crystal; symmetry; functional; result
Au2Al2S3Se; C2; PBEsol; "unit cell volume 333.5 Å³; number of formula units Z 2; volume per atom 20.85 Å³"
B2 PdY; -; PET-MAD-S 1.6 (machine-learned potential); "unit cell volume 43.03 Å³; number of formula units Z 1"
In2Rh; I4/mcm; HSE06; "unit cell volume 242.0 Å³; number of formula units Z 4"
α-CdSO4; -; SevenNet-l3i5 (machine-learned potential); unit cell volume (12 atoms) 157.5 Å³
LuPo; Fm-3m; OFR2; unit cell volume (Z = 4) 232.0 Å³
La3AsOS2; C2/m; PBEsol; "unit cell volume (Z = 4) 679.1 Å³; volume per atom 24.25 Å³"
Al2Ga5InSb8; R3m; r²SCAN; unit cell volume (hexagonal axes, 48 atoms) 1429 Å³
Ta5B6; Cmmm; r²SCAN; "unit cell volume 234.1 Å³; number of formula units Z 2"